Calculated properties

Na4Fe2O5 [P21/c], (001) surface, ending in 2 Na over 2 O, from the bulk band edges | r2SCAN+U | CBM depth below vacuum: 1.21 eV
intermetallic BaCu [Cmcm, #63] | N12 | volume per atom: 32.5 A^3/atom
bismuth indium oxide BiInO2 [P6_3/mmc, #194], p-type transport | r2SCAN + spin-orbit coupling (remark: The undoped crystal's own electrons and holes change the coefficient by 10 μV/K or more up to 10²¹ per cm³ at 300 K, up to 10²¹ at 600 K and up to 10²¹ at 900 K, and the second set's often at heavier doping and lower temperature too. Those values, of which some even have their sign reversed, hang on the overlap, and on giving electrons and holes the same relaxation time. r2SCAN can close a real gap) | thermopower S with 1e+18 carriers/cm³ at room temperature: 0 μV/K | thermopower S with 1e+19 carriers/cm³ at room temperature: 0 μV/K | thermopower S with 1e+20 carriers/cm³ at room temperature: 0 μV/K | thermopower S with 1e+21 carriers/cm³ at room temperature: -1 μV/K
vanadium gallium fluoride VGaF6 [R-3, #148], +1.5% biaxial strain parallel to (0001) | LDA+U | computed bandgap energy: 2.86 eV
Ag3 F1 S1(02-21) surface [R3, #146] | r²SCAN (remark: perhaps lowered by a distortion) | surface formation energy: 0.22 J m-2
magnesium mercury telluride MgHg3Te4 [P-43m, #215] | r2SCAN+rVV10 shifted to the HSE06 gap | linear absorption coefficient (direct transitions, 589 nm): 10 per μm | ideal solar conversion efficiency of a 0.5 micron thick PV cell without phonon-assisted absorption: 24.1 %
intermetallic YbFe2Al10 [Cmcm, #63] | r²SCAN | maximum sphere-projected spin moment: 1.04 μB | energy of the most stable non-altermagnetic spin configuration with respect to the most stable altermagnetic one: -4.9 meV per magnetic atom
NaLi2Sb [Fm-3m] | r²SCAN | B0: 31 GPa
Bi2Fe3.5Al0.5O9 [Pbam, #55], substitutionally disordered alloy | r2SCAN+U | average magnitude of the local Fe spin moment (atomic spheres): 3.82 μB | average magnitude of the local O spin moment (atomic spheres): 0.06 μB
Ba5In4Te4S7 [Imm2], temperature: 300 | HSE06 | BTE-predicted c-direction phonon thermal conductivity κph at room temperature in HSE06: 0.79 W m⁻¹ K⁻¹
langasite-type lanthanum gallogermanate | r2SCAN + spin-orbit coupling | valence-band spin splitting: 7 meV | k-linear spin-splitting coefficient of the valence band: 0.07 eV Å | conduction-band spin splitting: 0.00 meV
yttrium bismuth oxide YBiO4 [C2/c, #15] | r²SCAN | energy above the convex hull: 0.0 meV per atom | cohesive energy per atom: 5.16 eV atom⁻¹ | mass per unit volume: 7.59 g/cm^3 | ΔHf (incl. SOC): -2.129 eV atom⁻¹